First-principles data

FeTi2(PO4)3 (space group R-3c, rhombohedral) by r2SCAN → energy above hull 21 meV/atom, cohesive energy 5.83 eV/atom, density 3.30 g/cm³